{"compound": "Mn₇Pd₉", "space_group": "I4/mmm", "system": "Al as a dilute alloying solute", "method": "r²SCAN", "remark": "it replaces Mn", "ΔH_sol at saturation [eV]": -0.01, "ΔV on adding the solute [Å³ per solute atom]": -1.7}
{"compound": "ordered Mg₀.₅Hg₀.₅S", "space_group": "P3m1", "method": "r²SCAN", "Fröhlich coupling constant α_h": 1.8, "Fröhlich α for electrons": 0.77}
{"compound": "CsFe₂Se₃", "space_group": "Cmcm", "method": "r²SCAN+rVV10", "hole effective mass along [001] [m_e]": 1.3, "hole effective mass along the a axis [m_e]": 4.1, "m_h* along b [m_e]": 4.6}
{"compound": "CuPdS6", "space_group": "P-1", "method": "HSE06", "calculated band gap [eV]": 0.00}
{"compound": "V₄Al₅", "space_group": "I4/mmm", "method": "r²SCAN", "unscreened Drude plasma energy [eV]": 2.78, "lowest of the three principal unscreened plasma energies [eV]": 2.38, "lowest bulk plasmon energy [eV]": 17.50, "fraction of incident sunlight absorbed by an opaque specimen [%]": 46, "VLT (10 nm film) [%]": 15, "spectral extent of optical hyperbolicity [eV]": 0.00}
{"compound": "olivine-type MgAl₂S₄", "system": "Alᵢ defect", "method": "HSE06", "(3+/1+) CTL above the VBM [eV]": 2.23, "(3+/1+) CTL below the CBM [eV]": 1.84}
{"compound": "2H-CuScO₂", "space_group": "P6₃/mmc", "system": "Mg_Cu defect, at the allowed chemical potentials that minimize its formation energy", "method": "r²SCAN with HSE06 band edges", "remark": "further charges may be stable", "defect formation energy ΔH_D,q (q = +1, E_F = E_V) [eV]": 0.99, "defect formation energy ΔH_D,q (q = 0, E_F = E_V) [eV]": 3.57, "defect formation energy ΔH_D,q (q = -1, E_F = E_V) [eV]": 6.10}
{"compound": "LaCrSeO₆", "space_group": "P3̄1c", "method": "r²SCAN+U", "B/G": 2.50, "longitudinal sound velocity v_L [km s⁻¹]": 6.67, "sound velocity v_T (shear mode) [km s⁻¹]": 3.41, "average sound velocity [km s⁻¹]": 3.82, "characteristic Debye temperature Θ [K]": 489, "κ_L,min [W m⁻¹ K⁻¹]": 1.4}